Calculated properties

Q: What does HSE06+BSE give for delafossite cuprous aluminate (R-3m) ([0001] axis strained uniaxially by -2%)?
A: The lowest direct exciton binding energy is 0.547 eV, the E_opt (first bright exciton) is 3.616 eV and the refractive index n at 589 nm with electron-hole interaction is 2.459.

Task: estimate the r2SCAN result for YTa2C3 (P-3m1).
Answer: mass density 10.86 g/cm³, formation energy with respect to competing phases -10 meV atom⁻¹, E_coh per atom 7.79 eV/atom and DOS(EF) 0.25 per eV per atom

Q: What does r2SCAN give for Y4NiSe2S (P2/m)?
A: The modulus of rigidity (G) is 42.9 GPa, the elastic modulus (E) is 108 GPa, the Poisson ratio is 0.26, the mass density is 5.44 g/cm³, the bulk modulus −V(∂P/∂V) is 75.3 GPa and the elastic anisotropy (universal index) is 0.46.

Task: estimate the BEEF-vdW result for In substituting for Mg (12-fold site) in Mg2Rh (P-62m) (1 in 18).
Answer: mean density of states in a window of roughly ±0.4 eV centred on EF 0.354 states/eV per atom

Q: What does r2SCAN give for La2ScPd3Ge4 (P-4m2)?
A: The computed energy gap is 0.00 eV.

Task: estimate the r2SCAN result for rock-salt zinc(II) oxide (Fm-3m).
Answer: modulus of rigidity (G) 75 GPa and elastic modulus (E) 198 GPa
As measured, ZnO (P63mc) has a shear modulus of 45.6 GPa (polycrystal, 298 K, density 5700 kg/m3, read from graph) and a Young's modulus of 127 GPa (ceramic, 298 K, extrapolated to zero porosity).

Task: estimate the r2SCAN result for kyawthuite (BiSbO4) (C2/c) (at 300 K).
Answer: phonon thermal conductivity along the a axis 8.2 W/m-K, phonon thermal conductivity along b 6.9 W/m-K and LTC along the c-axis 9.2 W/m-K

Q: What does r2SCAN with HSE06 band edges give for a H interstitial defect in Ag25Bi3O18 (P-3) (at the chemical potentials of the host's decomposition phases) (remark: further charges may be stable)?
A: The energy of formation for net charge +1 with the electron chemical potential at the VBM is -0.44 eV and the energy of formation for net charge -1 with the electron chemical potential at the VBM is 1.53 eV.